Calculated properties

Calculations on Y2CoAgO6 [R-3, #148] with DFT (PBEsol) yield a unit cell volume (hexagonal axes) of 348.1 Å³, a number of formula units Z of 3 and a volume per atom of 11.60 Å³.
Calculations on ScInTe2H2 [Pmm2] with DFT (PBEsol) yield a unit cell volume (Z = 1) of 112.2 Å³.
Calculations on Fe2Co3Ni [Cm, #8] with EAM (force field) yield a unit cell volume (Z = 2) of 135.6 Å³.
Calculations on Hf2InC MAX phase with PW91 yield a unit cell volume (8 atoms) of 142.6 Å³.